First-principles data

When GaLiSSe in I2_12_12_1 (-1% (010) biaxial strain) is calculated with HSE06 (remark: doubtful: two programs disagree under PBEsol), the d_min(Ga–first shell) is 2.293 Å.